Sc6RhAg5 (Cmmm)
functional: r2SCAN
width of hyperbolic range: 0.00 eV
mean interband ε2 from 800 to 2500 nm: 17

MgIrPdZn (No. 47)
functional: r2SCAN
width of hyperbolic range: 0.00 eV
mean interband ε2 from 800 to 2500 nm: 20

SrRh4P2 (No. 136)
functional: r2SCAN
width of hyperbolic range: 0.00 eV
mean interband ε2 from 800 to 2500 nm: 35

ordered Sr0.5Ca0.5Ga (No. 63)
functional: r2SCAN
width of hyperbolic range: 0.00 eV
mean interband ε2 from 800 to 2500 nm: 20

Pt5GaSi (P4/mmm)
functional: r2SCAN
width of hyperbolic range: 0.00 eV
mean interband ε2 from 800 to 2500 nm: 28

Ag4Ga2Al3 (No. 156)
functional: r2SCAN
width of hyperbolic range: 0.00 eV
mean interband ε2 from 800 to 2500 nm: 75

Hf4Ni3Ir (No. 25)
functional: r2SCAN
width of hyperbolic range: 0.00 eV
mean interband ε2 from 800 to 2500 nm: 45

Sr6RhPd (No. 38)
functional: r²SCAN+rVV10
width of hyperbolic range: 0.00 eV
mean interband ε2 from 800 to 2500 nm: 29

Ca2Ag3Ga (Cm)
functional: r2SCAN
width of hyperbolic range: 0.00 eV
mean interband ε2 from 800 to 2500 nm: 44

Mg4IrIn3 (No. 123)
functional: r2SCAN
width of hyperbolic range: 0.00 eV
mean interband ε2 from 800 to 2500 nm: 45

Y3ZrCu4 (No. 123)
functional: r2SCAN
width of hyperbolic range: 0.00 eV
mean interband ε2 from 800 to 2500 nm: 39

Ce2AgO2S2 (P-3m1)
functional: r2SCAN
width of hyperbolic range: 0.00 eV
mean interband ε2 from 800 to 2500 nm: 0.52

Mg2Ga2Al3 (No. 65)
functional: r2SCAN
width of hyperbolic range: 0.00 eV
mean interband ε2 from 800 to 2500 nm: 76

Ga14AlSn (No. 123)
functional: r2SCAN
width of hyperbolic range: 0.00 eV
mean interband ε2 from 800 to 2500 nm: 63

Nb2W3Mo4 (No. 164)
functional: r2SCAN
width of hyperbolic range: 0.00 eV
mean interband ε2 from 800 to 2500 nm: 41

Sr3Pd2Sn7 (No. 65)
functional: r2SCAN
width of hyperbolic range: 0.00 eV
mean interband ε2 from 800 to 2500 nm: 35

Ba3Pt2In3 (No. 63)
functional: r2SCAN
width of hyperbolic range: 0.00 eV
mean interband ε2 from 800 to 2500 nm: 29

Mg5Ir4Sn (C2/m)
functional: r2SCAN
width of hyperbolic range: 0.00 eV
mean interband ε2 from 800 to 2500 nm: 44

Sc4RuPt3 (No. 139)
functional: r2SCAN
width of hyperbolic range: 0.00 eV
mean interband ε2 from 800 to 2500 nm: 35

LaRh2Cu2B (No. 35)
functional: r2SCAN
width of hyperbolic range: 0.00 eV
mean interband ε2 from 800 to 2500 nm: 40

Sc8CN3 (R-3m)
functional: r2SCAN
width of hyperbolic range: 0.03 eV
mean interband ε2 from 800 to 2500 nm: 16

SrZn2In5 (Immm)
functional: r2SCAN
width of hyperbolic range: 0.00 eV
mean interband ε2 from 800 to 2500 nm: 75

Ba3LaO4 (C2/m)
functional: r2SCAN
width of hyperbolic range: 0.00 eV
mean interband ε2 from 800 to 2500 nm: 0.47

MnCo5 (Cmmm)
functional: r2SCAN
width of hyperbolic range: 0.00 eV
mean interband ε2 from 800 to 2500 nm: 31

PdPtBi2 (No. 164)
functional: r2SCAN
width of hyperbolic range: 0.00 eV
mean interband ε2 from 800 to 2500 nm: 40

Pd3Pt3In2 (No. 47)
functional: r2SCAN
width of hyperbolic range: 0.00 eV
mean interband ε2 from 800 to 2500 nm: 31

Pd2ZnIn (No. 123)
functional: r2SCAN
width of hyperbolic range: 0.00 eV
mean interband ε2 from 800 to 2500 nm: 8.5

SrPd3As2 (C2/m)
functional: r2SCAN
width of hyperbolic range: 0.00 eV
mean interband ε2 from 800 to 2500 nm: 38

AuInGa2 (No. 11)
functional: r2SCAN
width of hyperbolic range: 0.00 eV
mean interband ε2 from 800 to 2500 nm: 63

YPd2Sn2 (No. 139)
functional: r2SCAN
width of hyperbolic range: 0.00 eV
mean interband ε2 from 800 to 2500 nm: 21

TaP2Se6 (R3)
functional: r²SCAN+rVV10
width of hyperbolic range: 0.00 eV
mean interband ε2 from 800 to 2500 nm: 7.2

TiNbNi (No. 69)
functional: r2SCAN
width of hyperbolic range: 0.00 eV
mean interband ε2 from 800 to 2500 nm: 64